1. RuAsSe [P21, no. 4], germanium replacing arsenic (Ge_As) (site 1 of 2), 1 of 12 replaced: HSE06 (remark: doubtful: the run may have ended in a false, metastable or unconverged electronic or spin state) theoretical maximum gap around the Fermi energy 1.480 eV, theoretical energy gap between occupied and unoccupied states 0.000 eV
2. Rb3NiH6 [Fm-3m, no. 225]: AM05 bulk modulus K 20 GPa
3. Zn3Al2 [R-3m, no. 166]: r²SCAN bandwidth of hyperbolic dispersion 0.00 eV, average interband ε₂ between 800 and 2500 nm 73
4. CH3Cl3Sn [Pnma]: r²SCAN+rVV10 E(VB) − E(VB−1) 0.00 eV
5. Cu2ZnSiSe4 [Pmn21], Cu vacancy, in the growth that favours it most: r²SCAN with HSE06 band edges formation energy in the 0 charge state with the Fermi level at the valence band maximum 0.71 eV, formation energy in the -1 charge state with the Fermi level at the valence band maximum 0.79 eV
6. Cd3Zn3TeS3Se2 [Cm]: r²SCAN unit-cell edge length a 17.99 Å, lattice parameter b 4.129 Å, c-axis lattice parameter 8.270 Å, volumetric mass density 5.086 g/cm3, average distance from each atom to its closest neighbor 2.439 Å, interaxial angle β in the conventional cell 103.4 deg
7. Cd31PoSe24S8 [Cm, no. 8]: HSEsol ΔHf -0.7 eV/atom
8. PtSTe on WTe2: r²SCAN+rVV10 with HSE06 band edges (remark: this method failed a lab check: barrier for holes) valence-band edge of WTe2 above that of PtSTe 0.240 eV
9. MnGaRhO6 [P42nm, no. 102]: r²SCAN+U B/G 2.16, compressional wave velocity 7.85 km s⁻¹, shear sound velocity 4.20 km s⁻¹, vm 4.69 km s⁻¹, Debye temperature 651 K, lower limit of lattice thermal conductivity 2.0 W/mK
10. Mg4Nb2O9 [P-3c1, no. 165], fluorine replacing oxygen (F_O), Wyckoff position 6f (0.29, 0, 0.25): r²SCAN with HSE06 band edges (remark: further charges may be stable) E(+1/0) - E_VBM 4.28 eV
11. (H3O)LiSO4 [Pna21, no. 33], nitrogen replacing oxygen (N_O), at (0.01, 0.3, 0.47), Wyckoff 4a: r²SCAN with HSE06 band edges zero-phonon line energy E_ZPL for capture of an electron by the defect with charge 0 5.47 eV, Franck–Condon shift for electron capture at charge 0 2.30 eV, average phonon energy ⟨ħω⟩ for electron trapping at a defect of charge 0 101 meV, classical NMP barrier (e⁻ capture, initial charge state 0) 1.09 eV, photoluminescence peak energy for radiative recombination of a conduction-band electron with the defect in charge state 0 3.17 eV, emission bandwidth at 300 K for electron capture by a center of charge 0 1.16 eV
12. K3Sc3UTe8 [R-3m, no. 166]: r²SCAN+rVV10 abs(CQ) for Sc 2.48 MHz, highest ν_NQR(Sc) 0.531 MHz